Computed values

At the r²SCAN level, SrZnOsO5 (space group P-1) shows a ⟨q<sub>Bader</sub>⟩(Sr) of 1.66 e, a ⟨q<sub>Bader</sub>⟩(Zn) of 1.34 e, a ⟨q<sub>Bader</sub>⟩(Os) of 2.60 e and a ⟨q<sub>Bader</sub>⟩(O) of -1.12 e.